Within DFT (r2SCAN), HfS2 (space group Fd-3m) is found to have an energy above the hull (EAH) of 9 meV atom⁻¹, a cohesive energy of the solid of 5.89 eV/atom, a crystal density of 5.80 g cm⁻³ and a ΔH$_f$ (incl. SOC) of -1.793 eV/atom. In the lab, HfS2 (hexagonal, P-3m1) shows a density of 6.03 g/cm³ (theoretical density).